Simulation summary

- WV8In7O32 [No. 12]: r²SCAN (remark: the magnetic order is undecided) maximum atomic magnetic moment μ_max 0.87 μ_B, J_s 0.05 T
- Ta2Ni4O9 [No. 60]: r²SCAN maximum atomic magnetic moment μ_max 1.61 μ_B, J_s 0.00 T, magnetic energy difference ΔE = E_other − E_FM (lowest-energy other order) -22 meV per magnetic atom
- NiLuO3 [No. 14]: r2SCAN+U maximum atomic magnetic moment μ_max 1.49 μ_B, J_s 0.23 T, magnetic energy difference ΔE = E_other − E_FM (lowest-energy other order) 24 meV per magnetic atom [measured: ordered moment = 0.7 μB (monoclinic P21/n, for Ni, smaller-moment Ni site, charge-ordered)]
- Au6TiLi [No. 225]: r²SCAN maximum atomic magnetic moment μ_max 1.35 μ_B, J_s 0.18 T, abs((N_↑ − N_↓)/(N_↑ + N_↓)) at E_F 34 %, magnetic energy difference ΔE = E_other − E_FM (lowest-energy other order) 62.2 meV per magnetic atom
- W3O8 [No. 2]: r2SCAN+U (remark: the magnetic order is undecided) maximum atomic magnetic moment μ_max 0.83 μ_B, J_s 0.00 T
- SnCu3O5 [No. 1]: HSE06+D3 maximum atomic magnetic moment μ_max 0.74 μ_B, J_s 0.00 T, magnetic energy difference ΔE = E_other − E_FM (lowest-energy other order) -28 meV per magnetic atom
- NbSc2LaS6 [No. 2]: r2SCAN+rVV10 maximum atomic magnetic moment μ_max 0.21 μ_B, J_s 0.00 T, magnetic energy difference ΔE = E_other − E_FM (lowest-energy other order) -262 meV per magnetic atom
- Pd2MnGa [I4/mmm]: r²SCAN maximum atomic magnetic moment μ_max 4.05 μ_B, J_s 0.88 T, abs((N_↑ − N_↓)/(N_↑ + N_↓)) at E_F 20 %, magnetic energy difference ΔE = E_other − E_FM (lowest-energy other order) 25 meV per magnetic atom
- Co2As2O5 [No. 2]: r2SCAN+U (remark: the magnetic order is undecided) maximum atomic magnetic moment μ_max 2.60 μ_B, J_s 0.29 T, magnetic energy difference ΔE = E_other − E_FM (lowest-energy other order) -3 meV per magnetic atom
- Mn3Pd [Pm-3n]: r²SCAN maximum atomic magnetic moment μ_max 3.74 μ_B, J_s 0.00 T, abs((N_↑ − N_↓)/(N_↑ + N_↓)) at E_F 0.00 %, magnetic energy difference ΔE = E_other − E_FM (lowest-energy other order) -308 meV per magnetic atom
- NiV6Si [No. 200]: r²SCAN maximum atomic magnetic moment μ_max 0.37 μ_B, J_s 0.32 T, abs((N_↑ − N_↓)/(N_↑ + N_↓)) at E_F 38 %, magnetic energy difference ΔE = E_other − E_FM (lowest-energy other order) 12 meV per magnetic atom
- VNb3ScMgN6 [No. 182]: PBEsol maximum atomic magnetic moment μ_max 0.91 μ_B, J_s 0.10 T, abs((N_↑ − N_↓)/(N_↑ + N_↓)) at E_F 92 %, magnetic energy difference ΔE = E_other − E_FM (lowest-energy other order) 16 meV per magnetic atom
- Mo3V4Ti2C9 [No. 187]: r²SCAN maximum atomic magnetic moment μ_max 0.23 μ_B, J_s 0.00 T, abs((N_↑ − N_↓)/(N_↑ + N_↓)) at E_F 6 %
- Mn10AlSi9N20 [I-4]: r²SCAN maximum atomic magnetic moment μ_max 3.77 μ_B, J_s 0.01 T, abs((N_↑ − N_↓)/(N_↑ + N_↓)) at E_F 12 %, magnetic energy difference ΔE = E_other − E_FM (lowest-energy other order) -330 meV per magnetic atom
- Fe2Pb2Si2O9 [No. 60]: r2SCAN+U maximum atomic magnetic moment μ_max 3.99 μ_B, J_s 0.00 T, magnetic energy difference ΔE = E_other − E_FM (lowest-energy other order) -20 meV per magnetic atom
- GaCo3Fe4 [No. 127]: r²SCAN maximum atomic magnetic moment μ_max 2.96 μ_B, J_s 1.96 T, abs((N_↑ − N_↓)/(N_↑ + N_↓)) at E_F 34 %, magnetic energy difference ΔE = E_other − E_FM (lowest-energy other order) 156 meV per magnetic atom